First-principles data

## I4/mcm Fe2B(101) on R3m GeTe(11-20)
r²SCAN+rVV10 with HSE06 band edges results
remark: this method failed a lab check: a barrier's change between two metals on one substrate
electron Schottky barrier: 0.65 eV

## TaSi2 contact to Si (110), with interfacial Hf
r²SCAN with HSE06 band edges results
remark: this method failed its lab check
electron Schottky barrier: 0.50 eV
hole Schottky barrier: 0.62 eV

## film of P4/mmm TiAl (101) on I-42m Zr3GeO8 (101)
r²SCAN+rVV10 with HSE06 band edges results
remark: this method failed a lab check: a barrier's change between two metals on one substrate
electron Schottky barrier: 1.07 eV
hole Schottky barrier: 4.65 eV

## film of I4_1/amd Sn (100) on Pm-3m SrTiO3 (100)
r²SCAN+rVV10 with HSE06 band edges results
remark: this method failed a lab check: a barrier's change between two metals on one substrate
electron Schottky barrier: 0.45 eV
hole Schottky barrier: 2.89 eV